r²SCAN gives NiPt₃Ag₂ (space group P3̄m1) a hyperbolic bandwidth of 0.00 eV and a mean imaginary dielectric constant ε₂ due to interband transitions at wavelengths of 800 to 2500 nm of 34.
anisotropic Eliashberg theory in r2SCAN gives rock-salt ScP (space group Fm-3m) a superconducting transition temperature from anisotropic Eliashberg theory in r2SCAN, including any correction for spin-orbit coupling of 0.0 K.
r2SCAN with HSE06 band edges predicts that the point defect Y_Zn in Y₂ZnO₄ (space group C2/m) has a zero-phonon line for hole capture in charge state -1 of 3.28 eV, an E_rel (h⁺ capture at q = -1) of 1.30 eV, an average phonon energy for hole capture in charge state -1 of 40 meV, a classical barrier for nonradiative hole capture in charge state -1 of 0.76 eV, a PL peak position for radiative hole capture by the -1 charge state of 1.98 eV and a 300 K emission peak width (FWHM) for capture of a VBM hole by the -1 charge state of 0.67 eV.
HSE06 + SOC gives the GaAs₁₋ₓPₓ (x = 0.1875)–InₓGa₁₋ₓP (x = 0.3125) heterointerface (substrate: AlAs₀.₁₈₇₅P₀.₈₁₂₅(001)) a CBO (In₀.₃₁₂₅Ga₀.₆₈₇₅P − GaAs₀.₈₁₂₅P₀.₁₈₇₅) of 0.023 eV, a VBO (GaAs₀.₈₁₂₅P₀.₁₈₇₅ − In₀.₃₁₂₅Ga₀.₆₈₇₅P) of 0.432 eV, a calculated bandgap of GaAs₀.₈₁₂₅P₀.₁₈₇₅ of 1.649 eV and a calculated bandgap of In₀.₃₁₂₅Ga₀.₆₈₇₅P of 2.104 eV.
HSE gives La₄Zr₃O₁₂ (space group P1̄) a calculated E_g of 5.21 eV.
r2SCAN+rVV10 gives PdPoI₂ (space group P2₁/m) a Pd 4d orbital occupancy per atom of 9.1, an occupied Pd 4d band center relative to the valence band maximum of -3.28 eV, a Po 6p orbital occupancy per atom of 3.6, an occupied Po 6p band center relative to the valence band maximum of -3.90 eV, an I 5p orbital occupancy per atom of 5.2 and an occupied I 5p band center relative to the valence band maximum of -2.62 eV.
HSE06 + SOC gives electron carriers in SrMgNiH₄ (space group P2₁3) a peak thermoelectric power factor per relaxation time at room temperature of 35 ×10¹⁰ W/(m K² s), a peak thermoelectric power factor per relaxation time at 600 K of 57 ×10¹⁰ W/(m K² s) and a peak thermoelectric power factor per relaxation time at 900 K of 64 ×10¹⁰ W/(m K² s).
r²SCAN gives Mg₄Rh₂PtAu (space group R3̄m) ((0001)-plane biaxial strain: +0.5%) a mean atomic volume of 15.4 Å^3/atom.
r²SCAN predicts that YFeCoB₂(101) (space group I4̄m2) (terminated by B over Fe) has a work function φ of 5.01 eV.
PBEsol+DMFT at 600 K with a fixed double counting, paramagnetic gives L12 MnPd₃ (space group Pm3̄m) a DMFT spectral gap in the paramagnetic state of 0.0 eV, a largest DMFT instantaneous local moment m_inst along the spin quantisation axis of 4.21 Bohr magnetons and a largest long-lived local moment of the paramagnet along a single axis from dynamical mean-field theory of 4.13 Bohr magnetons.
r²SCAN predicts that Ca2HfSnO6 (space group P21/c) has a Ca a-axis RMS displacement at 298 K of 0.080 Å, an rms displacement of Ca along the b axis at 298 K of 0.078 Å, a 298 K rms displacement ⟨u_c²⟩^(1/2) of calcium atoms of 0.086 Å, a Hf a-axis RMS displacement at 298 K of 0.056 Å, an rms displacement of Hf along the b axis at 298 K of 0.054 Å and a 298 K rms displacement ⟨u_c²⟩^(1/2) of hafnium atoms of 0.056 Å.
r2SCAN with the gap of HSE06, with independent particles predicts that MgSbF₅ (space group P2₁/c) has a k_film(193 nm) of 0.14 and a refractive index n of the film at 193 nm of 2.20.
HSE06 + SOC gives hole-type charge carriers in ZnIr₂S₄ (space group Fd3̄m) a thermoelectric power at room temperature and a carrier density of 1e+18 cm⁻³ of 750 μV K⁻¹, a thermoelectric power at room temperature and a carrier density of 1e+19 cm⁻³ of 552 μV K⁻¹, a thermoelectric power at room temperature and a carrier density of 1e+20 cm⁻³ of 354 μV K⁻¹ and a thermoelectric power at room temperature and a carrier density of 1e+21 cm⁻³ of 159 μV K⁻¹.
r²SCAN predicts that Sr₂Pd₄Al₅ (space group Pnma) has a formation energy of -0.77 eV per atom.
r²SCAN predicts that ScFePt₂ (space group P4/mmm) has a size of the spin moment per iron atom with spin-orbit interaction included of 3.05 Bohr magnetons.
r²SCAN predicts that Ba₃IrO₇ (space group P4/mbm) has a stiffness coefficient c11 of 91.6 GPa, a stiffness coefficient c12 of 78.6 GPa, a stiffness coefficient c13 of 66.1 GPa, a stiffness coefficient c33 of 165 GPa, a stiffness coefficient c44 of 52.0 GPa and a stiffness coefficient c66 of 41.8 GPa.
r²SCAN predicts that TaCoAu (space group Cmcm) has a ⟨q_Bader⟩(Ta) of 1.31 e, a ⟨q_Bader⟩(Co) of -0.66 e and a ⟨q_Bader⟩(Au) of -0.65 e.
r²SCAN gives Zr₂S₃ (space group R3̄) a Zr–S nearest-neighbor distance of 2.59 Å.
r²SCAN predicts that RhGeRuO₆ (space group P4₂nm) has a G of 123 GPa, a modulus of elasticity in tension of 319 GPa, a ν of 0.30, a theoretical density of 6.81 g/cm3, a K of 259 GPa and a universal anisotropic index of 1.6.
r2SCAN+rVV10 predicts that Au(111) on ZnWO4(010) (wolframite structure) has an interfacial separation of 2.58 Å.
r²SCAN gives Cu2CdSiTeS3 (space group Cm) a fixed-lattice el-ph contribution to dE_g/dT at room temperature of -0.30 meV/K, a constant-volume zero-point band-gap renormalisation of -65 meV and an electron-phonon renormalization of the band gap at room temperature (fixed lattice) of -129 meV.
r²SCAN predicts that RaLuAgS₃ (space group C2/m) has an average atomic basin volume of silver from Bader analysis of 21.4 Å^3, an average atomic basin volume of radium from Bader analysis of 29.3 Å^3, an average atomic basin volume of lutetium from Bader analysis of 14.2 Å^3 and an average atomic basin volume of sulfur from Bader analysis of 28.4 Å^3.
r2SCAN+U gives a random alloy of CaV1.25Al0.75O4 (space group Pnma) an average first-neighbour V–O interatomic distance of 2.03 Å and an average first-neighbour Al–O interatomic distance of 1.95 Å.
r²SCAN predicts that Y₄Ni₂C₅ (space group Pmm2) has a ρλ along the worst axis of 234 ×10⁻¹⁶ Ω m².
r2SCAN+rVV10 gives amorphous 67La₂O₃·16.5Y₂O₃·16.5BaO (remark: a learned potential made the glass) a mass per unit volume of 5.91 g/cm3.
r2SCAN+U gives LiSm₂FeO₆ (space group R3̄) (remark: 4f levels left out) a calculated E_g of 1.74 eV.
r2SCAN+rVV10 gives RbAgPaTe3 (space group Cmcm) an occupied Pa 5f band center relative to the valence band maximum of -0.68 eV, a Te 5s orbital occupancy per atom of 1.7, an occupied Te 5s band center relative to the valence band maximum of -11.03 eV, a Te 5p orbital occupancy per atom of 4.6 and an occupied Te 5p band center relative to the valence band maximum of -2.50 eV.
r²SCAN gives CuIrS₂ (space group P2/m) a main component V_zz of the EFG tensor at Cu of 7.34 ×10²¹ V/m², a η of the EFG at Cu of 0.68, a size of the Cu NMR quadrupolar coupling C_Q of 39.0 MHz and a maximum copper nuclear quadrupole resonance (NQR) frequency of 21.0 MHz.
r2SCAN+U gives Ac₂U₂O₇ (space group Fd3̄m) a m_e* of 0.63 m0.
HSE gives a neutral Sn-on-Ge antisite in SnGe2N4 (space group I-42d) (28-atom cell) a calculated width of the largest electronic gap close to E_F of 2.478 eV and a calculated E_gap (HOMO-LUMO) of 2.478 eV.
r²SCAN predicts that KLiSn (space group I4/mmm) has a bulk modulus K of 16 GPa.
r²SCAN gives La₄Pd₁₂In (space group Im3̄m) a plasma frequency ω_p of 2.89 eV, a Fermi velocity v_F (rms) of 4.20 ×10⁵ m/s and a ρλ of 32.0 ×10⁻¹⁶ Ω m².